[PBEsol] CaF2 (No. 225): lowest optical phonon at the zone centre (negative if imaginary) = 249.0 cm⁻¹, mean lattice thermal conductivity at 300 K = 8.802 W/(m K), mean lattice thermal conductivity at 300 K with a single isotope of each element = 8.841 W/(m K); vs measured: thermal conductivity = 9.5 W/(m K) (fluorite, 298 K, natural)
[r2SCAN] KZnBr3·2H2O (No. 14): electron Frohlich coupling = 3.34, electron polaron binding = 94 meV, electron polaron mass = 0.82 m_e, hole Frohlich coupling = 9.28, mean longitudinal polar phonon = 27 meV
[r²SCAN with spin–orbit coupling] Ba4SrAu2O8 (No. 139): undoped conductivity over relaxation time (900 K) = 0.00041 ×10¹⁸ per Ω m s
[r2SCAN] KRuTeO6 (P312): sizes of spin moments (with spin-orbit coupling, Ru) = 1.52 μB
[r2SCAN] La3Ir3Ga2 (Cmcm): absorption of a small sphere in water (400 to 700 nm) = 14 μm²/μm³, absorption of a small sphere in water (700 to 1350 nm) = 5.5 μm²/μm³
[DD-r²SCANH] LiC2N3 (No. 63): calculated band gap = 7.1 eV
[r²SCAN+U and HSE06] NiCoP2O7 (C2): elastic constant (C44) = 98.9 GPa, elastic constant (C55) = 72.3 GPa, elastic constant (C66) = 27.2 GPa, elastic constant (C15) = 14.5 GPa, elastic constant (C25) = 22.7 GPa, elastic constant (C35) = 15.7 GPa
[r2SCAN] Ca3N2 (R-3c) (remark: without LO-TO splitting): highest zone-center phonon = 441 cm⁻¹
[r²SCAN+rVV10] Am3N2 (No. 164): site moments (N) = -0.25 μB
[vdW-DF3-opt2] Pd2In3 (No. 164): density of states within about 0.4 eV of the Fermi level = 0.294 states/eV per atom
[r²SCAN+rVV10] La5SnSe4 (No. 87), 119Sn Mössbauer parameters: isomer shift against CaSnO3 or SnO2 (Sn) = 2.01 mm/s, quadrupole splitting (Sn) = -0.28 mm/s, field gradient Vzz (Sn) = 3.36 ×10²¹ V/m², field gradient's asymmetry (Sn) = 0.00
[r2SCAN] MgSnSiO5 (No. 15): electron density of states mass = 0.38 m_e, effective density of conduction states at 300 K = 5.9e+18 per cm³, distance to the next conduction band = 3.08 eV, hole mass = 2.6 m_e, hole density of states mass = 2.8 m_e, effective density of valence states at 300 K = 1.2e+20 per cm³
[PBEsol] SnSi7C8 (No. 25): shear modulus (Hill average) = 165.1 GPa, Young's modulus (Hill average) = 391.7 GPa, Poisson's ratio (Hill average) = 0.186, Vickers hardness (empirical estimate) = 24.93 GPa
[BEEF-vdW] B19 TiPt (No. 51), +3.38% [100]/[010] shear strain: density of states within about 0.2 eV of the Fermi level = 1.098 states/eV per atom, mean Fermi velocity = 3.176 10⁵ m/s, energy relative to the unstrained cell = 3.650 meV/atom, shear stress = 2.141 GPa
[r²SCAN+rVV10] K2CeBr4Cl2 (C2/m): energy above hull = 25 meV/atom, cohesive energy = 3.67 eV/atom, density = 3.44 g/cm³
[r²SCAN+U+rVV10] CoU2F10·8H2O (No. 14): calculated band gap = 1.1 eV
[r²SCAN+rVV10 with HSE06 band edges] GeSb4S7 (No. 11), sulfur self-interstitial (S_i), at the chemical potential limit most favorable to the defect (remark: further charges may be stable): formation energy with Fermi level in mid gap = 1.52 eV
[SCAN+rVV10] Ba3CaAg4Se2Te2F4 (No. 107), +2.4% biaxial strain parallel to (001): calculated band gap = 1.4 eV
[PBEsol] Cu4Si (No. 87), uniaxial strain ε = +2.25% along [001]: density of states within about 0.2 eV of the Fermi level = 0.267 states/eV per atom, energy relative to the unstrained cell = 2.056 meV/atom, uniaxial stress, positive in tension = 2.719 GPa
[r2SCAN] CaSc4Ir5 (P4/mmm): states at the Fermi level = 0.24 per eV per atom
[r2SCAN] AuZnAl (No. 70): elastic constant (C44) = 16.1 GPa, elastic constant (C55) = 20.9 GPa, elastic constant (C66) = 12.2 GPa
[r2SCAN] amorphous Al46Si29B14Ca11 oxide (remark: a learned potential made the glass): static dielectric constant = 6.597
[r2SCAN] PdAuBi (Cmcm) (remark: metallic, and in good metals electrons carry most of the heat): bulk over shear modulus = 5.46, longitudinal sound speed = 2.99 km/s, transverse sound speed = 1.15 km/s, mean sound speed = 1.30 km/s, Debye temperature = 141 K, minimum lattice thermal conductivity = 0.39 W/(m K)
[r²SCAN+U] Li3V2O2(PO4)2 (No. 2): formation energy = -2.6 eV per atom